Simulation summary

MgBeTe2 [P-4m2] by r²SCAN+rVV10 and r²SCAN => strongest infrared line 367 cm-1, strongest infrared line's intensity 929 km/mol, total infrared intensity 1548 km/mol, highest polar longitudinal frequency 468 cm-1
neodymium oxytungstate [P2_12_12_1] by DFT-r2SCAN => strongest infrared line 350 cm-1, strongest infrared line's intensity 1172 km/mol, total infrared intensity 10049 km/mol, highest polar longitudinal frequency 834 cm-1
lutetium oxide bromide [P4/nmm] by r²SCAN+rVV10 and r²SCAN => strongest infrared line 397 cm-1, strongest infrared line's intensity 1074 km/mol, total infrared intensity 1458 km/mol, highest polar longitudinal frequency 599 cm-1
Sr3Al2P4 [C2/c] by DFT-r2SCAN => strongest infrared line 385 cm-1, strongest infrared line's intensity 965 km/mol, total infrared intensity 5086 km/mol, highest polar longitudinal frequency 429 cm-1
BaAl2GeS6 [P1] by DFT-r2SCAN => strongest infrared line 454 cm-1, strongest infrared line's intensity 657 km/mol, total infrared intensity 3806 km/mol, highest polar longitudinal frequency 505 cm-1
marcasite-type iron diselenide [Pnnm] by DFT-r2SCAN => strongest infrared line 314 cm-1, strongest infrared line's intensity 411 km/mol, total infrared intensity 1223 km/mol, highest polar longitudinal frequency 353 cm-1
C2H7GdO8S [P-1] by r²SCAN+rVV10 and HSE06 => strongest infrared line 3418 cm-1, strongest infrared line's intensity 1934 km/mol, total infrared intensity 13702 km/mol, highest polar longitudinal frequency 3601 cm-1
zirconium(IV) oxide [Pnma] by DFT-r2SCAN => strongest infrared line 365 cm-1, strongest infrared line's intensity 895 km/mol, total infrared intensity 3421 km/mol, highest polar longitudinal frequency 736 cm-1; vs measured: ZrO2 (fluorite, Fm-3m): zone-centre LO phonon 680 cm⁻¹
BaPdCr2O8 [P-3] by r²SCAN and HSE06 => strongest infrared line 868 cm-1, strongest infrared line's intensity 5938 km/mol, total infrared intensity 8421 km/mol, highest polar longitudinal frequency 972 cm-1
CoSbAsO6 [P-31c] by r²SCAN+U and HSE06 => strongest infrared line 538 cm-1, strongest infrared line's intensity 2564 km/mol, total infrared intensity 5946 km/mol, highest polar longitudinal frequency 745 cm-1
magnesium hydrogen selenite [P2_1/c] by DFT-r2SCAN => strongest infrared line 2946 cm-1, strongest infrared line's intensity 4227 km/mol, total infrared intensity 10472 km/mol, highest polar longitudinal frequency 3043 cm-1
SrLaAuTeSe2 [Cmcm] by r²SCAN+rVV10 and r²SCAN => strongest infrared line 131 cm-1, strongest infrared line's intensity 403 km/mol, total infrared intensity 1192 km/mol, highest polar longitudinal frequency 189 cm-1
BaYMgNbO6 [P1] by DFT-r2SCAN => strongest infrared line 283 cm-1, strongest infrared line's intensity 1420 km/mol, total infrared intensity 10028 km/mol, highest polar longitudinal frequency 760 cm-1
SrNi3(CO3)4 [R32] by r²SCAN+U and HSE06 => strongest infrared line 1390 cm-1, strongest infrared line's intensity 7652 km/mol, total infrared intensity 15846 km/mol, highest polar longitudinal frequency 1619 cm-1
CdBeS2 [Pna2_1] by DFT-r2SCAN => strongest infrared line 509 cm-1, strongest infrared line's intensity 393 km/mol, total infrared intensity 1882 km/mol, highest polar longitudinal frequency 589 cm-1
ZnAl10O16 [R3m] by DFT-r2SCAN => strongest infrared line 490 cm-1, strongest infrared line's intensity 4689 km/mol, total infrared intensity 20429 km/mol, highest polar longitudinal frequency 927 cm-1